We ran VASP (PBE) on Pd/Pd(100) at +2% strain, 440 K and 0.5 ML/s and found that its terrace barrier is 0.761 eV, its descent barrier is 0.899 eV, its log10 of the islands per cm² is 12.79, its seed left bare at 1 ML is 28.9 % and its atoms swapped into the seed is 0.0 %.